DFT results

At the PET-OMat-S (machine-learned potential) level, Rb2PbTe2 [Ibam] shows a volume of the conventional unit cell of 973.2 Å³ and a number of atoms in the cell of 20.
According to r2SCAN+rVV10, GeMoTe<sub>3</sub> [R-3] has a volume of the unit cell (hexagonal axes) of 875.8 Å³, a number of formula units Z of 6 and a volume per atom of 29.19 Å³.